Simulation summary

Within DFT (r2SCAN), tetragonal NiPdPt<sub>4</sub> (P4/mmm) (remark: metallic, and in good metals electrons carry most of the heat) is found to have a Pugh ratio (K/G) of 2.97, a v<sub>l</sub> of 4.41 km s⁻¹, a S-wave velocity V<sub>S</sub> of 2.13 km s⁻¹, a v<sub>m</sub> of 2.39 km s⁻¹, a θ<sub>D</sub> of 292 K and a minimum lattice thermal conductivity κ<sub>min</sub> of 0.81 W/mK.
tetragonal GeIr<sub>2</sub>LaSn (P4/nmm) was studied in DFT (r2SCAN) (remark: metallic, and in good metals electrons carry most of the heat), where its Pugh ratio (K/G) equals 3.64, its v<sub>l</sub> equals 4.14 km s⁻¹, its S-wave velocity V<sub>S</sub> equals 1.85 km s⁻¹, its v<sub>m</sub> equals 2.09 km s⁻¹, its θ<sub>D</sub> equals 228 K and its minimum lattice thermal conductivity κ<sub>min</sub> equals 0.58 W/mK.